Calculated properties

| Formula | Space group | Method | Mean electron effective mass [m_e] |
|---|---|---|---|
| HgMnS2 (mercury manganese sulfide) | R-3m, #166 | r2SCAN | 0.77 |